Ca2Ru2SnSi (space group P4mm) by DFT (r2SCAN) -> mean interband ε″ (800–2500 nm) 21
BaNiSn2 (space group R-3m) by DFT (r2SCAN) -> mean interband ε″ (800–2500 nm) 17
ThAs2 (space group P4/nmm) by DFT (r2SCAN) -> mean interband ε″ (800–2500 nm) 20
Hf3In5 (space group Cmmm) by DFT (r2SCAN) -> mean interband ε″ (800–2500 nm) 34
Ag9Au2Zn (space group P4/mmm) by DFT (r2SCAN) -> mean interband ε″ (800–2500 nm) 23
Ba2Ga3Ge5 (space group P-4m2) by DFT (r2SCAN) -> mean interband ε″ (800–2500 nm) 28
Sc2TiPt3 (space group Immm) by DFT (r2SCAN) -> mean interband ε″ (800–2500 nm) 33
In3SbS2 (space group Pmn21) by r2SCAN+rVV10 -> mean interband ε″ (800–2500 nm) 15
AgSe (space group Cmcm) by r2SCAN+rVV10 -> mean interband ε″ (800–2500 nm) 4.8
Y4Co3Ge8 (space group Pmm2) by DFT (r2SCAN) -> mean interband ε″ (800–2500 nm) 26
TiPd2Cu2 (space group C2/m) by DFT (r2SCAN) -> mean interband ε″ (800–2500 nm) 27
HfRh2Au (space group P4/mmm) by DFT (r2SCAN) -> mean interband ε″ (800–2500 nm) 21
Pt2TeSe (space group R3m) by r2SCAN+rVV10 -> mean interband ε″ (800–2500 nm) 24
Y4AsTe2S (space group P2/m) by r2SCAN+rVV10 -> mean interband ε″ (800–2500 nm) 16
Zr5Ge3P (space group P63/mcm) by DFT (r2SCAN) -> mean interband ε″ (800–2500 nm) 28
Zr3Ga (space group I4/mmm) by DFT (r2SCAN) -> mean interband ε″ (800–2500 nm) 47